compound, space group, method, L*, CIE a*, CIELAB b*, C* value in CIELAB color space
SrY₂Ag, P4mm, r2SCAN, 78, -1, 0.00, 1